Co₃Cu₂Ga₈ (space group Cmmm, No. 65)
functional: r²SCAN
magnetic moment: 0.00 Bohr magnetons per atom

PbVO₃ (space group P2₁/m, No. 11)
functional: PBEsol+SOC
magnetic moment: 0.20 Bohr magnetons per atom

Co₅Pd(101̄0) slab (space group P3̄m1, No. 164), 6.6 Å film
functional: GGA-PBEsol
magnetic moment: 1.52 Bohr magnetons per atom

V2Ni9Sb (space group P4/mmm)
functional: r²SCAN
magnetic moment: 0.00 Bohr magnetons per atom

Co7Pd (space group Fm-3m)
functional: r²SCAN
magnetic moment: 1.71 Bohr magnetons per atom

V₆GaAl₂ (space group P1̄, No. 2)
functional: r²SCAN
magnetic moment: 0.00 Bohr magnetons per atom

NaCuMnSe2 (space group P3m1)
functional: r²SCAN
magnetic moment: 0.00 Bohr magnetons per atom

Fe₂AgGe (space group P1̄, No. 2)
functional: r²SCAN
remark: the magnetic order is undecided
magnetic moment: 1.25 Bohr magnetons per atom

W₄B (space group Imm2, No. 44)
functional: r²SCAN
magnetic moment: 0.00 Bohr magnetons per atom

VCrAlC (space group P3̄m1, No. 164)
functional: r²SCAN
magnetic moment: 0.00 Bohr magnetons per atom

BaLaNiRuO₆(100) slab (space group I4̄, No. 82), 8.3 Å film
functional: r2SCAN+rVV10
magnetic moment: 0.50 Bohr magnetons per atom

LaRuGe3 (space group I4mm)
functional: r²SCAN
magnetic moment: 0.00 Bohr magnetons per atom

Mg2Co3Si (space group R-3m)
functional: GGA-PBEsol
magnetic moment: 0.41 Bohr magnetons per atom

Li₂InNiF₈ (space group Cmmm, No. 65), at 6 GPa
functional: TASK
magnetic moment: 0.25 Bohr magnetons per atom

Ca₄Ru₆O₁₉ (space group I23, No. 197)
functional: r²SCAN
magnetic moment: 0.00 Bohr magnetons per atom

NiO2F2 (space group P-1), on the lattice of PdO2F2
functional: TASK
magnetic moment: 0.00 Bohr magnetons per atom